Computed values

We ran r2SCAN on TlV3O6(SeO3)2 (P63) and found that its maximum effective transverse piezoelectric coefficient e$_{31}$,f is 0.11 C m⁻² and its max. energy harvesting FoM is 0.11 GPa.